Simulation summary

r²SCAN gives ZnS<sub>3</sub> [Fdd2, orthorhombic] a magnetic moment of 0.00 μB per formula unit.
HSE06 predicts that LaAc<sub>2</sub>BiThO<sub>4</sub>Te [P4/nmm, tetragonal] has a magnetic moment of 0.00 μB per formula unit.
r²SCAN gives CoCu<sub>7</sub> [Fm-3m, cubic] (remark: not the ground state) a magnetic moment of 1.82 μB per formula unit.
WC gives Fe<sub>5</sub>Pt<sub>6</sub>Ni [Cmmm, orthorhombic] a magnetic moment of 18.04 μB per formula unit.
r²SCAN predicts that Rb<sub>2</sub>BaO<sub>2</sub> [P-3m1, trigonal] has a magnetic moment of 0.00 μB per formula unit.
r²SCAN predicts that LaMoO4 [C2/c] (remark: other calculations of this phase find no net moment) has a magnetic moment of 1.00 μB per formula unit.
r2SCAN+rVV10 predicts that NpCl<sub>5</sub> [I4/m, tetragonal] has a magnetic moment of 0.00 μB per formula unit.
r²SCAN gives Mo<sub>3</sub>Mn<sub>5</sub> [P4/mmm, tetragonal] (remark: doubtful; another spin order may be lower) a magnetic moment of 11.48 μB per formula unit.
r²SCAN gives CoNi<sub>2</sub>Cu<sub>2</sub> [R3m, rhombohedral] (remark: another spin order may be lower) a magnetic moment of 2.90 μB per formula unit.
PBEsol predicts that CaOsF<sub>6</sub> [R-3m, rhombohedral] (remark: another spin order may be lower) has a magnetic moment of 2.0 μB per formula unit.
r2SCAN+rVV10 predicts that Sr<sub>4</sub>PdH<sub>3</sub>O<sub>3</sub> [I4mm, tetragonal] has a magnetic moment of 0.00 μB per formula unit.
r²SCAN gives Mg3ZnS4 [P-43m] a magnetic moment of 0.00 μB per formula unit.